Calculated properties

PuGa2 (P6/mmm), (10-10) surface, ending in Ga over Pu by r²SCAN → vacuum work function 4.39 eV
spinel Ni3O4 by r2SCAN+U → spin polarization at EF -100 %
GaCo4Mn3 (No. 139) by r²SCAN → Mn c-axis RMS displacement at 298 K 0.060 Å, rms displacement of Mn perpendicular to c at 298 K 0.059 Å, Co c-axis RMS displacement at 298 K 0.061 Å, rms displacement of Co perpendicular to c at 298 K 0.061 Å, Ga c-axis RMS displacement at 298 K 0.063 Å, rms displacement of Ga perpendicular to c at 298 K 0.064 Å
pyrochlore La2Hf2O7 (Fd-3m), Zr on La's site by HSE → (+/0) CTL above the VBM 5.02 eV, (+/0) CTL below the CBM 0.96 eV, (2-/3-) CTL above the VBM 5.50 eV, (2-/3-) CTL below the CBM 0.48 eV